crystal  space group  functional  result
Co<sub>3</sub>Pt<sub>4</sub>Cu  #123  r2SCAN  unit cell volume (Z = 1) 107.0 Å³
CaSnO3  Cmcm  r2SCAN  volume of the conventional unit cell 243.6 Å³; number of atoms in the cell 20